Within r2SCAN, NdPd2As2 (space group I4/mmm) is found to have an atomic volume of 19.1 Å3/atom.

P21/m TiS3(001) on R-3m ScAlCO(01-12) was studied in r2SCAN+rVV10, where its work per unit area to separate the interface into two free surfaces equals 0.53 J/m², its minimum distance across the interface d_min equals 2.49 Å and its interface dipole barrier equals 1.53 eV.

monoclinic Na₂SrMg(PO₄)₂ (space group P2₁/c) was studied in r2SCAN, where its number of electrons in occupied 3p states per P atom equals 1.0, its centroid of the occupied P 3p PDOS (E_VBM = 0) equals -4.80 eV, its number of electrons in occupied 2p states per O atom equals 5.2 and its centroid of the occupied O 2p PDOS (E_VBM = 0) equals -2.49 eV.

orthorhombic La₂ZnO₄ (space group Pnma) was studied in r2SCAN, where its bulk modulus divided by modulus of rigidity equals 2.42, its longitudinal wave velocity equals 5.10 km/s, its speed of sound (transverse waves) equals 2.63 km/s, its mean acoustic wave velocity equals 2.95 km/s, its Debye characteristic temperature equals 340 K and its amorphous limit of the lattice thermal conductivity equals 0.87 W/(m K).

hexagonal Ti₃Ni₂In₃ (space group P6̄2m) was studied in r2SCAN, where its second-order elastic constant C11 equals 206 GPa, its second-order elastic constant C12 equals 77.8 GPa, its second-order elastic constant C13 equals 88.7 GPa, its second-order elastic constant C33 equals 185 GPa and its second-order elastic constant C44 equals 70.7 GPa.

Within r2SCAN+SOC, positive charge carriers (holes) in monoclinic Na₃SbO₄ (sodium orthoantimonate) (space group P2/c) (remark: The holes are so heavy that they may hop rather than move in bands, which the calculation assumes) is found to have a Seebeck coefficient S at T = 600 K and doping concentration 1e+18 cm⁻³ of 851 μV/K, a Seebeck coefficient S at T = 600 K and doping concentration 1e+19 cm⁻³ of 653 μV/K, a Seebeck coefficient S at T = 600 K and doping concentration 1e+20 cm⁻³ of 454 μV/K and a Seebeck coefficient S at T = 600 K and doping concentration 1e+21 cm⁻³ of 254 μV/K.

Within r2SCAN+rVV10, tetragonal ordered AlSb₀.₅P₀.₅ (space group P4̄m2) (T = 600 K) is found to have a lattice thermal conductivity κL of 18 W/(m K), an isotopically pure κph of 18 W/(m K), a lattice thermal conductivity of a polycrystal with 100 nm grains of 9.2 W/(m K), a phononic thermal diffusivity of 11 mm²/s, a CV per unit volume of 1.63 MJ/(m³ K) and a specific-heat-weighted anharmonic phonon linewidth in percent of frequency of 0.94.

monoclinic NaHgSe (space group C2/m) (+2% axial strain in the [001] direction) was studied in HSE06, where its calculated band gap equals 2.00 eV.